double perovskite La2ZnPtO6 | r2SCAN | specific isochoric heat capacity cv at T = 298 K: 0.321 J g⁻¹ K⁻¹
monoclinic NiCoSe4 (C2/m, #12) | r2SCAN+rVV10 | Ni 3d electron count per atom (filled states): 8.6 | occupied Ni 3d band center relative to the Fermi level: -2.70 eV | Co 3d electron count per atom (filled states): 7.7 | occupied Co 3d band center relative to the Fermi level: -1.74 eV | Se 4p electron count per atom (filled states): 4.3 | occupied Se 4p band center relative to the Fermi level: -3.54 eV